First-principles data

We ran PET-OMat-S (machine-learned potential) on Mn3GaN in Pm-3m and found that its volume of the conventional unit cell (5 atoms) is 53.92 Å³.
When IrPd3GeSi3 in Pm is calculated with SevenNet-0 (machine-learned potential), the volume of the conventional unit cell (Z = 1) is 121.8 Å³.
We ran BLYP on MgZn3Se4 in P3m1, trigonal and found that its volume of the conventional unit cell (8 atoms) is 206.0 Å³ and its volume per atom is 25.75 Å³.
When SrNiPdGaSi in Pma2 is calculated with r2SCAN, the volume of the conventional unit cell is 358.8 Å³ and the number of formula units Z is 4.
When BeHg3S4 in P-43m, cubic is calculated with HSE06, the volume of the conventional unit cell is 179.9 Å³ and the number of atoms in the cell is 8.
We ran PBEsol on MgAl4HfN6 in Cm, monoclinic and found that its volume of the conventional unit cell is 274.2 Å³ and its number of atoms in the cell is 24.
We ran PET-OMat-S (machine-learned potential) on AlSb in F-43m and found that its volume of the conventional unit cell (8 atoms) is 241.8 Å³.
We ran PBEsol on thallium(I) orthovanadate (Tl3VO4) in Imm2, orthorhombic and found that its volume of the conventional unit cell (16 atoms) is 306.2 Å³ and its volume per atom is 19.14 Å³.
We ran PBEsol on NaAg2Al3O6 in C2/m and found that its volume of the conventional unit cell is 244.3 Å³, its number of atoms in the cell is 24 and its volume per atom is 10.18 Å³.
When Rb2PbSnBr6 in P4/mmm, tetragonal is calculated with PBE, the volume of the conventional unit cell is 418.6 Å³, the number of formula units Z is 1 and the volume per atom is 41.86 Å³.
We ran MACE-MPA-0 (machine-learned potential) on MgLa2CrO6 in R-3, rhombohedral and found that its volume of the conventional unit cell (hexagonal axes, 30 atoms) is 364.1 Å³.
When Cs2HfCdBr6 in P-3m1 is calculated with RPBE, the volume of the conventional unit cell is 382.2 Å³, the number of atoms in the cell is 10 and the volume per atom is 38.22 Å³.
We ran rev-vdW-DF2 on Ho2SBr2 in R-3m, rhombohedral and found that its volume of the conventional unit cell (hexagonal axes, Z = 3) is 381.0 Å³.
We ran PBEsol on Au4S3 in I41/amd, tetragonal and found that its volume of the conventional unit cell is 646.2 Å³, its number of formula units Z is 4 and its volume per atom is 23.08 Å³.
When ZrNb2AlC2 in P63/mmc is calculated with SOGGA, the volume of the conventional unit cell (12 atoms) is 164.8 Å³.
We ran r2SCAN on CsNiPd3Te2 in Amm2, orthorhombic and found that its volume of the conventional unit cell is 347.6 Å³ and its number of atoms in the cell is 14.
We ran LDA on BaSn2Bi2 in P-3m1 and found that its volume of the conventional unit cell is 174.1 Å³ and its number of atoms in the cell is 5.
We ran PBEsol on In3Na5O4 in Cm, monoclinic and found that its volume of the conventional unit cell is 496.1 Å³ and its number of formula units Z is 2.
We ran rMS-RPBEl on WNi2Pd2 in Cm and found that its volume of the conventional unit cell (Z = 2) is 131.4 Å³.
We ran SevenNet-0 (machine-learned potential) on SnSO in P213, cubic and found that its volume of the conventional unit cell (Z = 4) is 193.9 Å³.
We ran SevenNet-l3i5 (machine-learned potential) on Be4ReGa in F-43m, cubic and found that its volume of the conventional unit cell is 241.0 Å³ and its number of formula units Z is 4.
When B4P3Sb in Amm2, orthorhombic is calculated with PBEsol, the volume of the conventional unit cell is 208.8 Å³, the number of atoms in the cell is 16 and the volume per atom is 13.05 Å³.
When RuPd2Pt2 in R-3m, rhombohedral is calculated with r2SCAN, the volume of the conventional unit cell (hexagonal axes) is 221.7 Å³ and the number of atoms in the cell is 15.
When CsYbBr3 in Pm-3m, cubic is calculated with HSE06 (remark: doubtful: two programs disagree under PBEsol), the volume of the conventional unit cell (Z = 1) is 184.4 Å³.